Formula, Space group, Method, min. optical phonon freq. at Γ (imag. as negative) [cm^-1]
orthorhombic Cd1 Hf2 Mg2 O8 Zn1, Imm2, DFT-HSE06, 80.36